cesium rubidium chromium fluoride (CsRb₂CrF₆) (Fm-3m)
functional: PET-OMat-S (machine-learned potential)
volume of the conventional unit cell (40 atoms): 850.3 Å³
volume per atom: 21.26 Å³

SnPb₃S₃Se (Pmmm)
functional: PET-OMat-S (machine-learned potential)
volume of the conventional unit cell (Z = 1): 218.5 Å³

In2P2S2Te3Se3 (P1)
functional: PET-OMAD-S+D3(BJ) (machine-learned potential)
remark: doubtful: it relaxed to a cell whose proportions differ from the given one's by over 8%
volume of the conventional unit cell (12 atoms): 316.6 Å³

Mn₂Fe₃Pd₃Ni₂ intermetallic (P4mm)
functional: PBEsol
remark: not the ground state
volume of the conventional unit cell (Z = 1): 126.7 Å³

RuRhAl intermetallic (I4mm)
functional: PBE
volume of the conventional unit cell (6 atoms): 82.78 Å³

Y₂CI₂ (P-3m1)
functional: rVV10
volume of the conventional unit cell (Z = 1): 136.9 Å³

NiPtBi₂ intermetallic (P-3m1)
functional: r2SCAN
volume of the conventional unit cell: 84.57 Å³
number of atoms in the cell: 4

fct CoPt
functional: PBEsol
volume of the conventional unit cell (Z = 1): 25.83 Å³

cesium thallium bismuth iodide (Cs₂TlBiI₆) (R-3)
functional: r2SCAN+rVV10
volume of the conventional unit cell (hexagonal axes): 1446 Å³
number of formula units Z: 3

scandium cobalt phosphide (ScCo₂P₂) (P-3m1)
functional: r2SCAN
volume of the conventional unit cell (Z = 1): 69.50 Å³

h-BN (P6₃/mmc)
functional: rev-vdW-DF2
volume of the conventional unit cell (Z = 2): 35.49 Å³
volume per atom: 8.873 Å³

niobium arsenide (NbAs) (I4₁md)
functional: r2SCAN
volume of the conventional unit cell (8 atoms): 140.7 Å³